Task: estimate the r2SCAN+rVV10 result for Cs$_2$PbUS$_4$ (P2/m).
Answer: hole effective mass along the b axis 0.88 m_0

Task: estimate the r²SCAN result for Li$_2$NpF$_8$ (I4/mmm).
Answer: m$_h$* (ab plane) 9.4 m_0

Q: What does r²SCAN give for SrBi$_2$F$_8$ (C2/m)?
A: The hole mass 6° off [10$\bar{1}$] is 1.4 m_0, the effective hole mass along a direction tilted 22° from the normal to the a–b plane is 2.6 m_0 and the hole effective mass along the b axis is 2.8 m_0.

Q: What does r2SCAN+rVV10 give for C$_{10}$H$_{11}$Cl$_5$N$_2$Re (P2$_1$/m)?
A: The hole effective mass along the b axis is 6.1 m_0.

Q: What does r²SCAN give for FrCr$_3$S$_5$ (C2/m)?
A: The valence-band hole effective mass at an angle of 10° to c is 1.6 m_0, the hole effective mass along the b axis is 3.9 m_0 and the valence-band hole effective mass at an angle of 10° to the reciprocal axis a* is 4.0 m_0.

Task: estimate the r2SCAN+rVV10 result for PtC4N2H16Cl6 (Immm).
Answer: m$_h$* (∥ a) 2.0 m_0

Q: What does r2SCAN+rVV10 give for CuC5NH3I4 (P-1)?
A: The hole effective mass m$_h$* at 11° from [100] is 0.63 m_0 and the valence-band hole effective mass at an angle of 12° to c is 5.2 m_0.

Q: What does r²SCAN give for Na$_4$H$_3$Cl (R$\bar{3}$m)?
A: The m$_h$* (ab plane) is 2.6 m_0 and the hole effective mass along c is 19 m_0.

Q: What does r2SCAN+rVV10 give for Na3Y3HfSe8 (R-3m)?
A: The m$_h$* (ab plane) is 0.49 m_0 and the hole effective mass along c is 4.9 m_0.

Task: estimate the r2SCAN+rVV10 result for RbK2TeF (P4/mmm).
Answer: m$_h$* (ab plane) 0.84 m_0 and hole effective mass along c 5.5 m_0

Task: estimate the r²SCAN result for NaBaAlS$_3$ (Pnma).
Answer: hole effective mass along c 0.31 m_0 and hole effective mass along the b axis 2.8 m_0

Q: What does r2SCAN+rVV10 give for NaAgCdCl4 (Imma)?
A: The hole effective mass along the b axis is 2.8 m_0, the hole effective mass along c is 4.7 m_0 and the m$_h$* (∥ a) is 6.0 m_0.

Q: What does r2SCAN+U give for BiFeO$_4$ (I4$_1$md)?
A: The m$_h$* (ab plane) is 1.4 m_0 and the hole effective mass along c is 3.4 m_0.

Task: estimate the r²SCAN result for Ti3GeO8 (C222).
Answer: hole effective mass along the b axis 3.2 m_0, hole effective mass along c 3.5 m_0 and m$_h$* (∥ a) 3.6 m_0

Q: What does r2SCAN+rVV10 give for CsNaAgAs (P21/m)?
A: The m$_h$* (∥ a) is 1.1 m_0, the hole effective mass along the b axis is 2.2 m_0 and the hole effective mass perpendicular to the ab plane is 11 m_0.

Task: estimate the r2SCAN+rVV10 result for Ag$_2$PtBr$_8$ (C2/m).
Answer: valence-band hole effective mass at an angle of 8° to the reciprocal axis a* 1.8 m_0, hole effective mass along the b axis 2.5 m_0 and valence-band hole effective mass at an angle of 8° to c 6.6 m_0

Q: What does r2SCAN+rVV10 give for LiTl$_2$AgTe$_4$ (I$\bar{4}$)?
A: The m$_h$* (ab plane) is 0.59 m_0 and the hole effective mass along c is 0.63 m_0.

Task: estimate the r2SCAN+rVV10 result for Cs3RbAu2P2 (Pm).
Answer: hole mass 4° off [10$\bar{1}$] 0.90 m_0, hole effective mass along the b axis 1.2 m_0 and hole mass 2° off [101] 3.3 m_0

Q: What does r2SCAN+rVV10 give for SrSn$_2$Te$_3$ (Immm)?
A: The hole effective mass along the b axis is 0.083 m_0, the m$_h$* (∥ a) is 0.25 m_0 and the hole effective mass along c is 0.38 m_0.

Q: What does r2SCAN+rVV10 give for FI2U (R3m, #160)?
A: The m$_h$* (ab plane) is 5.1 m_0 and the hole effective mass along c is 25 m_0.

Q: What does r²SCAN give for anticotunnite Li$_2$S?
A: The m$_h$* (∥ a) is 0.56 m_0, the hole effective mass along the b axis is 1.3 m_0 and the hole effective mass along c is 1.9 m_0.

Q: What does r²SCAN give for BaPtTeO$_6$ (P312)?
A: The m$_h$* (ab plane) is 8.6 m_0 and the hole effective mass along c is 5.5 m_0.

Task: estimate the r2SCAN+rVV10 result for KCuSbBr$_6$ (C2).
Answer: hole mass 6° off [101] 1.5 m_0, hole effective mass along the b axis 2.2 m_0 and hole mass 3° off [10$\bar{1}$] 7.9 m_0

Q: What does r2SCAN+U give for FeP$_4$O$_{12}$ (P2$_1$)?
A: The hole effective mass along the b axis is 7.4 m_0, the hole mass 24° off [101] is 17 m_0 and the hole mass 6° off [10$\bar{1}$] is 47 m_0.